Calculated properties

r2SCAN predicts that Al8PdHf2 [No. 123] has an energy above hull of 44 meV/atom, a cohesive energy of 4.60 eV/atom, a states at Fermi level of 0.36 per eV per atom, an unenhanced Sommerfeld coefficient of 9.2 mJ/(mol K²), a density of 6.07 g/cm³ and a formation energy with spin-orbit coupling of -0.457 eV/atom.

r2SCAN gives NbFeOsGa [F-43m] an energy above hull of 78 meV/atom, a cohesive energy of 5.71 eV/atom, a states at Fermi level of 0.66 per eV per atom, an unenhanced Sommerfeld coefficient of 6.28 mJ/(mol K²), a density of 11.78 g/cm³ and a formation energy with spin-orbit coupling of -0.187 eV/atom.

r2SCAN+U+rVV10 gives V3WO20P4 [No. 3] an energy above hull of 8 meV/atom, a states at Fermi level of 0.37 per eV per atom, an unenhanced Sommerfeld coefficient of 24.6 mJ/(mol K²), a density of 4.22 g/cm³ and a states at Fermi level with spin-orbit coupling of 0.37 per eV per atom.

r2SCAN predicts that Ru6Nb2B [No. 225] has an energy above hull of 6 meV/atom, a cohesive energy of 6.64 eV/atom, a states at Fermi level of 0.67 per eV per atom, an unenhanced Sommerfeld coefficient of 14.13 mJ/(mol K²) and a density of 10.81 g/cm³.

r2SCAN gives Pt5Co [No. 38] an energy above hull of 74 meV/atom, a cohesive energy of 5.55 eV/atom, a states at Fermi level of 0.84 per eV per atom, an unenhanced Sommerfeld coefficient of 11.94 mJ/(mol K²), a density of 19.14 g/cm³ and a formation energy with spin-orbit coupling of -0.011 eV/atom.

r2SCAN gives GaInZnPd [No. 107] an energy above hull of 109 meV/atom, a cohesive energy of 2.97 eV/atom, a states at Fermi level of 0.37 per eV per atom, an unenhanced Sommerfeld coefficient of 3.44 mJ/(mol K²) and a density of 8.19 g/cm³.

r2SCAN gives Ti4Rh15Sn [P4/mmm] an energy above hull of 2 meV/atom, a cohesive energy of 5.78 eV/atom, a states at Fermi level of 0.85 per eV per atom, an unenhanced Sommerfeld coefficient of 40.0 mJ/(mol K²), a density of 10.85 g/cm³ and a formation energy with spin-orbit coupling of -0.592 eV/atom.

r2SCAN predicts that FeMn4Ta5 [No. 123] has an energy above hull of 16 meV/atom, a cohesive energy of 5.84 eV/atom, a states at Fermi level of 0.41 per eV per atom, an unenhanced Sommerfeld coefficient of 9.6 mJ/(mol K²), a density of 13.86 g/cm³ and a formation energy with spin-orbit coupling of -0.121 eV/atom.

r2SCAN+rVV10 predicts that BiAg2BaSb [No. 129] has an energy above hull of 0.0 meV/atom, a cohesive energy of 3.34 eV/atom, a states at Fermi level of 0.27 per eV per atom, an unenhanced Sommerfeld coefficient of 3.20 mJ/(mol K²), a density of 8.19 g/cm³ and a formation energy with spin-orbit coupling of -0.546 eV/atom.

r2SCAN gives YPd4In8 [I4/mmm] an energy above hull of 80 meV/atom, a cohesive energy of 3.56 eV/atom, a states at Fermi level of 0.31 per eV per atom, an unenhanced Sommerfeld coefficient of 9.6 mJ/(mol K²) and a density of 9.03 g/cm³.

r2SCAN predicts that CdPdSm [No. 189] has an energy above hull of 0.0 meV/atom, a states at Fermi level of 0.70 per eV per atom, an unenhanced Sommerfeld coefficient of 4.92 mJ/(mol K²) and a density of 9.18 g/cm³.

r2SCAN gives AlCuPtIr [No. 216] an energy above hull of 71 meV/atom, a cohesive energy of 5.65 eV/atom, a states at Fermi level of 0.33 per eV per atom, an unenhanced Sommerfeld coefficient of 3.08 mJ/(mol K²), a density of 14.8 g/cm³ and a formation energy with spin-orbit coupling of -0.555 eV/atom.

r2SCAN+rVV10 predicts that In4MnCuSe8 [No. 160] has an energy above hull of 20 meV/atom, a cohesive energy of 3.48 eV/atom, a states at Fermi level of 0.23 per eV per atom, an unenhanced Sommerfeld coefficient of 7.7 mJ/(mol K²) and a density of 5.89 g/cm³.

r2SCAN+U gives MnIn2PaO6 [R3] an energy above hull of 192 meV/atom, a states at Fermi level of 0.37 per eV per atom, an unenhanced Sommerfeld coefficient of 8.7 mJ/(mol K²), a density of 7.53 g/cm³ and a formation energy with spin-orbit coupling of -2.423 eV/atom.

r2SCAN predicts that Mg5Ag4Ge [P4/mmm] has an energy above hull of 63 meV/atom, a cohesive energy of 2.57 eV/atom, a states at Fermi level of 0.28 per eV per atom, an unenhanced Sommerfeld coefficient of 6.5 mJ/(mol K²) and a density of 5.71 g/cm³.

r2SCAN gives PtPd6Mg [No. 225] an energy above hull of 0.0 meV/atom, a cohesive energy of 4.29 eV/atom, a states at Fermi level of 1.35 per eV per atom, an unenhanced Sommerfeld coefficient of 25.52 mJ/(mol K²), a density of 11.89 g/cm³ and a formation energy with spin-orbit coupling of -0.292 eV/atom.